First-principles data

| Crystal | Space group | Theory | Remark | Highest Γ-point phonon frequency [cm-1] |
|---|---|---|---|---|
| Sc3O4Br | P4/mmm, #123 | r2SCAN | without LO-TO splitting | 617 |
| MgCdZnO3 | R3m | r2SCAN | without LO-TO splitting | 590 |